r2SCAN+U run on Li2ZnCoF6 in #146 finished: other spins edge below the valence band top = 0.69 eV, other spins edge above the conduction band bottom = 0.32 eV